formula; space group; method; result
Tl5Sn3Br12; P-62m; r2SCAN+rVV10; "EFG V_zz (Sn) 3.41 ×10²¹ V/m²; asymmetry parameter of the electric field gradient at Sn 0.86"
orthorhombic Rh-Sn compound RhSn3; #64; r2SCAN; "EFG V_zz (Rh) -1.55 ×10²¹ V/m²; asymmetry parameter of the electric field gradient at Rh 0.62"
orthorhombic ZrSeCl; #59; r2SCAN+rVV10; "EFG V_zz (Cl) -9.44 ×10²¹ V/m²; asymmetry parameter of the electric field gradient at Cl 0.03; modulus of the chlorine nuclear quadrupole coupling e²Qq/h 18.6 MHz; Cl NQR frequency ν_NQR (highest line) 9.33 MHz"
tetragonal RbZn4AsP2; #123; r2SCAN; "EFG V_zz (P) -1.86 ×10²¹ V/m²; asymmetry parameter of the electric field gradient at P 0.00"
rhombohedral Ac-Cu-Al compound AcCu2Al; #166; r2SCAN; "EFG V_zz (Ac) -29.2 ×10²¹ V/m²; asymmetry parameter of the electric field gradient at Ac 0.00; EFG V_zz (Cu) 6.51 ×10²¹ V/m²; asymmetry parameter of the electric field gradient at Cu 0.00; modulus of the copper nuclear quadrupole coupling e²Qq/h 34.6 MHz; Cu NQR frequency ν_NQR (highest line) 17.3 MHz"
trigonal Sc-Zn-Ga compound Sc3Zn2Ga; #164; r2SCAN; "EFG V_zz (Zn) 0.32 ×10²¹ V/m²; asymmetry parameter of the electric field gradient at Zn 0.00; modulus of the zinc nuclear quadrupole coupling e²Qq/h 0.935 MHz; Zn NQR frequency ν_NQR (highest line) 0.280 MHz; EFG V_zz (Ga) 0.06 ×10²¹ V/m²; asymmetry parameter of the electric field gradient at Ga 0.00"
orthorhombic rubidium barium neptunium oxide Rb2BaNpO5; #71; r2SCAN+U; "EFG V_zz (Rb) -8.78 ×10²¹ V/m²; asymmetry parameter of the electric field gradient at Rb 0.02; modulus of the rubidium nuclear quadrupole coupling e²Qq/h 28.4 MHz; Rb NQR frequency ν_NQR (highest line) 14.2 MHz; EFG V_zz (Ba) 16.0 ×10²¹ V/m²; asymmetry parameter of the electric field gradient at Ba 0.32"
trigonal thallium lanthanum tin bromide TlLaSnBr6; #163; r2SCAN+rVV10; "EFG V_zz (Sn) 0.45 ×10²¹ V/m²; asymmetry parameter of the electric field gradient at Sn 0.00; EFG V_zz (Br) -10.9 ×10²¹ V/m²; asymmetry parameter of the electric field gradient at Br 0.91; modulus of the bromine nuclear quadrupole coupling e²Qq/h 81.4 MHz; Br NQR frequency ν_NQR (highest line) 46.0 MHz"
rhombohedral potassium cerium hafnium selenide K4Ce3HfSe8; #166; r2SCAN+rVV10; "EFG V_zz (Hf) -5.02 ×10²¹ V/m²; asymmetry parameter of the electric field gradient at Hf 0.00; modulus of the hafnium nuclear quadrupole coupling e²Qq/h 409 MHz; Hf NQR frequency ν_NQR (highest line) 87.6 MHz"
tetragonal Hf-Ir-Au compound Hf2Ir2Au; #127; r2SCAN; "EFG V_zz (Hf) 20.3 ×10²¹ V/m²; asymmetry parameter of the electric field gradient at Hf 0.38; modulus of the hafnium nuclear quadrupole coupling e²Qq/h 1652 MHz; Hf NQR frequency ν_NQR (highest line) 349 MHz"
monoclinic zirconium palladium silicide Zr2PdSi2; #12; r2SCAN; "EFG V_zz (Pd) -3.32 ×10²¹ V/m²; asymmetry parameter of the electric field gradient at Pd 0.66; modulus of the palladium nuclear quadrupole coupling e²Qq/h 53.0 MHz; Pd NQR frequency ν_NQR (highest line) 14.8 MHz"
tetragonal YAsOSe2; #129; r2SCAN+rVV10; "EFG V_zz (O) 1.62 ×10²¹ V/m²; asymmetry parameter of the electric field gradient at O 0.00; modulus of the oxygen nuclear quadrupole coupling e²Qq/h 1.01 MHz; O NQR frequency ν_NQR (highest line) 0.302 MHz"
tetragonal zirconium palladium germanide ZrPd7Ge2; #139; r2SCAN; "EFG V_zz (Zr) -0.98 ×10²¹ V/m²; asymmetry parameter of the electric field gradient at Zr 0.00; modulus of the zirconium nuclear quadrupole coupling e²Qq/h 4.16 MHz; Zr NQR frequency ν_NQR (highest line) 1.25 MHz; EFG V_zz (Ge) -0.43 ×10²¹ V/m²; asymmetry parameter of the electric field gradient at Ge 0.00"
trigonal Ac2H2SeS; #164; r2SCAN; "EFG V_zz (Se) 2.09 ×10²¹ V/m²; asymmetry parameter of the electric field gradient at Se 0.00; EFG V_zz (S) 0.31 ×10²¹ V/m²; asymmetry parameter of the electric field gradient at S 0.00; modulus of the sulfur nuclear quadrupole coupling e²Qq/h 0.521 MHz; S NQR frequency ν_NQR (highest line) 0.261 MHz"
tetragonal calcium ruthenium iridium germanide Ca2RuIr3Ge4; #115; r2SCAN; "EFG V_zz (Ca) 0.33 ×10²¹ V/m²; asymmetry parameter of the electric field gradient at Ca 0.01; modulus of the calcium nuclear quadrupole coupling e²Qq/h 0.323 MHz; Ca NQR frequency ν_NQR (highest line) 0.069 MHz; EFG V_zz (Ru) 6.91 ×10²¹ V/m²; asymmetry parameter of the electric field gradient at Ru 0.00"
orthorhombic hafnium zirconium gold nitride HfZrAuN; #63; r2SCAN; "EFG V_zz (Zr) -4.24 ×10²¹ V/m²; asymmetry parameter of the electric field gradient at Zr 0.72"
tetragonal In-Ga-Sn compound InGa5Sn; #123; r2SCAN; "EFG V_zz (In) 5.31 ×10²¹ V/m²; asymmetry parameter of the electric field gradient at In 0.00; modulus of the indium nuclear quadrupole coupling e²Qq/h 99.1 MHz; In NQR frequency ν_NQR (highest line) 16.5 MHz"
tetragonal cobalt rhodium silicide Co2RhSi2; #127; r2SCAN; "EFG V_zz (Si) 1.98 ×10²¹ V/m²; asymmetry parameter of the electric field gradient at Si 0.50"
tetragonal Ba-Zn compound Ba5Zn; #123; r2SCAN; "EFG V_zz (Zn) 0.72 ×10²¹ V/m²; asymmetry parameter of the electric field gradient at Zn 0.00; modulus of the zinc nuclear quadrupole coupling e²Qq/h 2.13 MHz; Zn NQR frequency ν_NQR (highest line) 0.640 MHz"
monoclinic tantalum sulfide TaS3; #11; r2SCAN+rVV10; "EFG V_zz (Ta) 12.8 ×10²¹ V/m²; asymmetry parameter of the electric field gradient at Ta 0.50; modulus of the tantalum nuclear quadrupole coupling e²Qq/h 979 MHz; Ta NQR frequency ν_NQR (highest line) 204 MHz"
monoclinic Ag-Au-Ga compound Ag2Au2Ga3; #12; r2SCAN; "EFG V_zz (Ag) -5.65 ×10²¹ V/m²; asymmetry parameter of the electric field gradient at Ag 0.81"
Ca2Pd3Sn; R-3m; r2SCAN; "EFG V_zz (Ca) 0.39 ×10²¹ V/m²; asymmetry parameter of the electric field gradient at Ca 0.00; modulus of the calcium nuclear quadrupole coupling e²Qq/h 0.385 MHz; Ca NQR frequency ν_NQR (highest line) 0.082 MHz; EFG V_zz (Pd) -7.69 ×10²¹ V/m²; asymmetry parameter of the electric field gradient at Pd 0.36"
orthorhombic Ta-Ni-Pt compound TaNiPt; #40; r2SCAN; "EFG V_zz (Ta) -5.62 ×10²¹ V/m²; modulus of the tantalum nuclear quadrupole coupling e²Qq/h 431 MHz; Ta NQR frequency ν_NQR (highest line) 92.1 MHz; EFG V_zz (Ni) -2.81 ×10²¹ V/m²; asymmetry parameter of the electric field gradient at Ni 0.07"
triclinic SrCo(CO3)2; #2; r2SCAN+U; "EFG V_zz (Sr) -3.72 ×10²¹ V/m²; asymmetry parameter of the electric field gradient at Sr 0.10; modulus of the strontium nuclear quadrupole coupling e²Qq/h 27.4 MHz; Sr NQR frequency ν_NQR (highest line) 4.56 MHz; EFG V_zz (Co) 9.54 ×10²¹ V/m²; asymmetry parameter of the electric field gradient at Co 0.07"
monoclinic strontium bismuth arsenide Sr3BiAs; #14; r2SCAN+rVV10; "EFG V_zz (Bi) -7.78 ×10²¹ V/m²; asymmetry parameter of the electric field gradient at Bi 0.68; modulus of the bismuth nuclear quadrupole coupling e²Qq/h 79.4 MHz; Bi NQR frequency ν_NQR (highest line) 12.7 MHz; EFG V_zz (As) 5.17 ×10²¹ V/m²; asymmetry parameter of the electric field gradient at As 0.81"
Ag2Zn3Ga; P-1; r2SCAN; "EFG V_zz (Ga) -1.94 ×10²¹ V/m²; asymmetry parameter of the electric field gradient at Ga 0.19; modulus of the gallium nuclear quadrupole coupling e²Qq/h 8.02 MHz; Ga NQR frequency ν_NQR (highest line) 4.03 MHz"
tetragonal Hf-Co-Zn compound Hf4Co5Zn; #123; r2SCAN; "EFG V_zz (Zn) -1.81 ×10²¹ V/m²; asymmetry parameter of the electric field gradient at Zn 0.00; modulus of the zinc nuclear quadrupole coupling e²Qq/h 5.33 MHz; Zn NQR frequency ν_NQR (highest line) 1.60 MHz"
monoclinic Ca2CrO4(IO3)2·H2O; #14; r2SCAN; "EFG V_zz (Cr) -2.12 ×10²¹ V/m²; asymmetry parameter of the electric field gradient at Cr 0.35; modulus of the chromium nuclear quadrupole coupling e²Qq/h 7.69 MHz; Cr NQR frequency ν_NQR (highest line) 3.92 MHz"
trigonal cesium potassium rhenium fluoride CsKReF6; #163; r2SCAN; "EFG V_zz (Cs) -0.125 ×10²¹ V/m²; asymmetry parameter of the electric field gradient at Cs 0.00; modulus of the cesium nuclear quadrupole coupling e²Qq/h 0.010 MHz; Cs NQR frequency ν_NQR (highest line) 0.002 MHz; EFG V_zz (K) 2.17 ×10²¹ V/m²; asymmetry parameter of the electric field gradient at K 0.00"
hexagonal Mg-Pd-Au compound MgPdAu6; #187; r2SCAN; "EFG V_zz (Mg) -0.26 ×10²¹ V/m²; asymmetry parameter of the electric field gradient at Mg 0.00; modulus of the magnesium nuclear quadrupole coupling e²Qq/h 1.26 MHz; Mg NQR frequency ν_NQR (highest line) 0.379 MHz; EFG V_zz (Pd) 0.65 ×10²¹ V/m²; asymmetry parameter of the electric field gradient at Pd 0.00"
trigonal barium yttrium plutonium oxide BaYPuO6; #163; r2SCAN+U; "EFG V_zz (O) 4.93 ×10²¹ V/m²; asymmetry parameter of the electric field gradient at O 0.11; modulus of the oxygen nuclear quadrupole coupling e²Qq/h 3.05 MHz; O NQR frequency ν_NQR (highest line) 0.914 MHz"
cubic Pu-Sn compound PuSn3; #221; r2SCAN; "EFG V_zz (Sn) 18.1 ×10²¹ V/m²; asymmetry parameter of the electric field gradient at Sn 0.06"